We ran DFT-PBE on V2Co21C6 (space group Fm-3m) (remark: another spin order may be lower) and found that its total magnetic moment is 17.17 μB per formula unit.

We ran DFT-PBEsol on HfCoPtSi2 (space group Cmme) and found that its net magnetic moment is 0.12 μB per formula unit.